Computed values

Formula & Symmetry & Method & Result \\
\hline
Rb2PdHBr6 & C2/m & r2SCAN+rVV10 & ⟨q_Bader⟩(Rb) 0.86 e; ⟨q_Bader⟩(Pd) 0.62 e; ⟨q_Bader⟩(H) 0.21 e; ⟨q_Bader⟩(Br) -0.43 e \\
Rb2VSeS2 & C2/m & r2SCAN+rVV10 & ⟨q_Bader⟩(Rb) 0.82 e; ⟨q_Bader⟩(V) 1.46 e; ⟨q_Bader⟩(Se) -1.01 e; ⟨q_Bader⟩(S) -1.05 e \\
Li4Sr3As2P2 & Immm & r²SCAN & ⟨q_Bader⟩(Li) 0.86 e; ⟨q_Bader⟩(Sr) 1.39 e; ⟨q_Bader⟩(As) -2.29 e; ⟨q_Bader⟩(P) -1.49 e \\
Ca2FeAsO6 & P4mm & r2SCAN+U & ⟨q_Bader⟩(Ca) 1.62 e; ⟨q_Bader⟩(Fe) 1.88 e; ⟨q_Bader⟩(As) 2.85 e; ⟨q_Bader⟩(O) -1.33 e \\